Simulation summary

La2SiO5 [C2/c], O 1s, reference: IrO2, in space group 136
functional: DFT-r2SCAN
EB referred to the valence-band maximum (VBM): 528.02 eV
shift in binding energy: -1.98 eV
initial-state CLS: -3.99 eV
final-state screening contribution to the chemical shift: 2.02 eV

Sr4CuNi3Ge2Si2 [Fmm2]
functional: DFT-r2SCAN
DOS within ~0.4 eV of EF: 0.622 states/eV per atom

CaPtBN [P4/nmm]
functional: DFT-r2SCAN
lowest Γ-point phonon frequency excluding acoustic modes (imaginary reported as negative): 106.9 cm-1

C24H30N8O6S2 [P-1]
functional: r2SCAN+rVV10
average net Bader charge per C atom: 0.14 e
average net Bader charge per H atom: 0.24 e
average net Bader charge per O atom: -1.41 e
average net Bader charge per N atom: -1.12 e
average net Bader charge per S atom: 3.39 e